First-principles data

r2SCAN+SOC gives Y<sub>2</sub>FeIrSi<sub>2</sub> in P-4m2 a magnetocrystalline anisotropy energy of 0.11 meV per magnetic atom. HSE predicts that BaSrIrO<sub>4</sub> in I4mm has a computed single-spin-channel band gap of 1.37 eV. r²SCAN predicts that cristobalite-type phosphorus oxynitride in I2<sub>1</sub>2<sub>1</sub>2<sub>1</sub> (T = 300 K) has a 3rd-order/2nd-order force ratio in percent for thermal displacements with classical statistics of 12, a percent 4-phonon contribution to τ⁻¹ of heat-carrying phonons of 7 and an off-diagonal contribution to lattice thermal conductivity in percent of 0.00. r2SCAN+rVV10 predicts that P63/mmc Tc(10-10) on Cmcm YGe(001) has a work per unit area to separate the interface into two free surfaces of 2.94 J/m2, a smallest cross-interface atomic separation of 2.57 angstrom and a contact potential difference Φ(Tc) − Φ(YGe) of 1.36 eV. HSE gives Bi2CeLi2Na in P-3m1 a computed energy band gap of 0.53 eV. r²SCAN gives SrPt<sub>2</sub>Zn<sub>9</sub> in I4<sub>1</sub>/amd a heat of formation of -0.43 eV per atom. r²SCAN predicts that In3N2As in I-4m2 has a density of electronic states g(E) within roughly 0.2 eV on either side of the Fermi level of 0.145 states/eV per atom, a G<sub>VRH</sub> of 32.77 GPa, a Hill Young's modulus E<sub>H</sub> of 88.67 GPa, an elastic modulus C<sub>11</sub> of 154.7 GPa, an elastic modulus C<sub>12</sub> of 70.48 GPa and an elastic modulus C<sub>13</sub> of 87.20 GPa. r2SCAN+rVV10 predicts that AuSe2Br6 in P-1 has a hole effective mass m<sub>h</sub>* at 13° from [001] of 0.86 m₀, a hole effective mass along a direction 26° from [110] of 1.3 m₀ and a hole effective mass along a direction 28° from [1−10] of 11 m₀. r²SCAN gives FeIr<sub>2</sub>Ge<sub>4</sub> in C2/m a slope of ln(magnetic moment) vs. ln(volume) of 1.31 and a hydrostatic bulk modulus of 103 GPa. r²SCAN gives YScAlN<sub>3</sub> in P3m1 a hole effective mass m<sub>h</sub>* harmonically averaged over directions of 0.437 m₀. r2SCAN+rVV10 predicts that Pu2I2Cl3 in C2/m has a density of states effective mass for electrons of 10 m₀, a N<sub>C</sub> (300 K) of 8.4e+20 cm^-3, an energy offset of the next same-spin conduction band of 0.18 eV, a separation between E<sub>c</sub>↑ and E<sub>c</sub>↓ of 1.37 eV, an effective mass of holes of 17 m₀ and a valence band DOS mass of 15 m₀. r2SCAN+U gives KMn<sub>2</sub>O(HPO<sub>4</sub>)(PO<sub>4</sub>) in P2<sub>1</sub>/m a n(K 3p) per atom summed over filled states of 6.0, a DOS-weighted average of E − E<sub>VBM</sub> over occupied K 3p states of -11.76 eV, a n(Mn 3d) per atom summed over filled states of 4.9, a DOS-weighted average of E − E<sub>VBM</sub> over occupied Mn 3d states of -3.78 eV, a n(H 1s) per atom summed over filled states of 0.3 and a DOS-weighted average of E − E<sub>VBM</sub> over occupied H 1s states of -8.85 eV.